Simulation summary

Crystal	Method	Remark	Result
tetragonal BaO2(001) covered by cubic K2O(111)	r²SCAN+rVV10	-	interface separation energy 0.35 J/m2; shortest interatomic distance across the interface 2.57 angstrom; interfacial dipole -0.16 eV
Fm-3m Al(100) on R-3m CuInO2(01-12)	r²SCAN+rVV10	this method failed a lab check: work of separation	interface separation energy 1.62 J/m2
tetragonal CuAl2(101) covered by TaN(10-11) (P-62m)	r²SCAN+rVV10	-	interface separation energy 2.57 J/m2; shortest interatomic distance across the interface 1.89 angstrom; work function of TaN minus that of CuAl2 -0.65 eV
orthorhombic Ca2Sn(100) covered by orthorhombic BeSiN2(010)	r²SCAN+rVV10	-	interface separation energy 1.53 J/m2; shortest interatomic distance across the interface 2.33 angstrom; interfacial dipole 1.67 eV